| formula | symmetry | method | isochoric heat capacity (50 K) [J/(mol K)] | isochoric heat capacity (100 K) [J/(mol K)] | isochoric heat capacity (200 K) [J/(mol K)] | isochoric heat capacity (298 K) [J/(mol K)] | isochoric heat capacity (600 K) [J/(mol K)] | isochoric heat capacity (1000 K) [J/(mol K)] |
|---|---|---|---|---|---|---|---|---|
| Cs2Pb(NO3)2Cl2 | I41/amd | DFT-r2SCAN | 126 | 187 | 221 | 242 | 286 | 307 |